DFT results

1. Al6Ca4O16W (space group I-4, tetragonal): HSE06 hybrid DFT calculated smallest direct gap 5.70 eV, calculated Eg (with SOC) 5.70 eV, calculated SOC-corrected minimum direct gap 5.70 eV
2. ordered Ga0.25Al0.75P0.75Sb0.25 (space group Cm, monoclinic): MN12-SX calculated minimum direct band gap 1.018 eV
3. Ba2AuZnSn2 (space group P-6m2): r2SCAN meta-GGA λ_dip (reflectance) 450 nm, reflectivity at the dip 27 %
4. S2Sr3Te (space group P-3m1, trigonal): r²SCAN + SOC intrinsic σ/τ at 900 K 0.00021 ×10¹⁸ per Ω m s
5. Cu2Zr3 (space group I4/mmm, tetragonal): GGA-PBEsol B0 117 GPa
6. bixbyite yttria, (H(i)–H(i)) defect complex: HSE06 hybrid DFT metastable charge-state transition level (-/2-) referenced to the VBM 2.11 eV, metastable charge-state transition level (-/2-) under the CBM 3.55 eV
7. ordered TiCl1.5I1.5 (space group Amm2, orthorhombic), neutral point defect Cl(I) (site 1 of 2), 32-atom cell, μi = μi(pure element): DFT-LDA (remark: doubtful: it includes the strain energy of another functional's geometry) defect formation energy -0.8 eV
8. Ir5Ga6 (space group Immm): r2SCAN meta-GGA N(EF) including spin-orbit coupling 0.32 per eV per atom
9. Mn3O8Pd (space group R-3m, rhombohedral), 300 K: r²SCAN+U+rVV10 cubic anharmonic force as a percentage of the harmonic force at classical thermal displacements 13, percent 4-phonon contribution to τ⁻¹ of heat-carrying phonons 3, tunnelling contribution as a percentage of thermal conductivity 1
10. layered LCO (space group R-3m, rhombohedral), double counting: following, kelvin: 600: r²SCAN+DMFT at 600 K spectral weight on magnetic ions normalised to the total at the poorer edge of the DMFT energy gap, assigned 0 if there is no gap or a broad band sets it 0.00 %
11. A15 vanadium-gallium (110), terminated by half a layer of V over V: r2SCAN meta-GGA WF 4.0 eV
12. Cu3O6Pt (space group P1, triclinic): r²SCAN+U Bader partial charge averaged over Cu sites 1.33 e, Bader partial charge averaged over Pt sites 1.74 e, Bader partial charge averaged over O sites -0.95 e
13. F6Ni2Ra (space group P-31m, trigonal): r²SCAN+U unsigned on-site spin magnetic moment (Ni, w/ SOC) 1.75 μ_B
14. AgCo2Sc3 (space group P4/mmm, tetragonal): r2SCAN meta-GGA elastic constant C11 168 GPa, elastic constant C12 49.3 GPa, elastic constant C13 64.9 GPa, elastic constant C33 145 GPa, elastic constant C44 50.9 GPa, elastic constant C66 50.9 GPa
15. ReW3Zr2 (10-14) (space group R-3m, rhombohedral): DFT-LDA E_surf 3.3 J m-2
16. In3Ti2Zr3 (space group P6_3/mcm, hexagonal): r2SCAN meta-GGA magnetisation μ0M 0.13 T, spin polarisation P(EF) -48 %
17. Au12MgPd3 (space group P4/mmm, tetragonal): r2SCAN meta-GGA zz component of the Mg electric-field-gradient tensor in its principal axis system -0.14 ×10²¹ V/m², Mg quadrupolar asymmetry parameter ηQ 0.00, magnitude of CQ(Mg) 0.689 MHz, maximum magnesium nuclear quadrupole resonance (NQR) frequency 0.207 MHz
18. AuBa6Rh2 (space group C2/m, monoclinic): r2SCAN meta-GGA avg. Im ε_inter for λ from 800 to 2500 nm 20
19. Ag3FO4S (space group P-43m, cubic): r²SCAN shifted to the HSE06 gap energy at which direct absorption first reaches 10 per micrometre 6.13 eV, α_direct at λ = 589 nm 0.00 per μm, limiting efficiency of a 0.5-micrometre-thick solar cell based on the direct absorption spectrum 0.1 %
20. HfO4Zn2 (space group C2/m, monoclinic): DFT-LDA (remark: doubtful: it includes the strain energy of another functional's geometry) ΔHf -2.6 eV/atom
21. MoRh6Ta (space group P4/mmm, tetragonal): r2SCAN meta-GGA calculated Eg (with SOC) 0.00 eV
22. FeGa3N4 (space group Pmm2, orthorhombic): r2SCAN meta-GGA largest atom-resolved magnetic moment 3.47 μ_B, magnetisation μ0M 0.00 T, min(E_non-FM) − EFM -299 meV per magnetic atom
23. AuRhO2 (space group R-3m): r²SCAN with the gap of HSE06, with independent particles k (film, λ = 248 nm) 1.90, index of refraction of the film at 248 nm 2.91
24. PdPt4S8 (space group R-3m, rhombohedral): r2SCAN meta-GGA phonon contribution to the Helmholtz free energy (T = 50 K) 41 meV atom⁻¹, phonon contribution to the Helmholtz free energy (T = 100 K) 37 meV atom⁻¹, phonon contribution to the Helmholtz free energy (T = 200 K) 22 meV atom⁻¹, phonon contribution to the Helmholtz free energy (T = 298 K) -3 meV atom⁻¹, phonon contribution to the Helmholtz free energy (T = 600 K) -121 meV atom⁻¹, phonon contribution to the Helmholtz free energy (T = 1000 K) -336 meV atom⁻¹